B3LYP predicts that SnPbCa2Si2O10 in No. 2 has a unit cell volume of 207.5 Å³ and a number of formula units Z of 1.
PBEsol gives Cu6SeS5 in Cm a cell volume of 400.6 Å³ and a number of formula units Z of 2.